With DFT-PBEsol, we obtain for the tantalum phosphide TaP2 in Immm, orthorhombic (remark: doubtful) a λ of 0.130 and an electronic mean free path at T = 300 K of 18.93 nm.

With DFT-r2SCAN, we obtain for intermetallic Ti6PtAg in Pm-3, cubic a λ of 0.570 and an electronic mean free path at T = 300 K of 2.488 nm.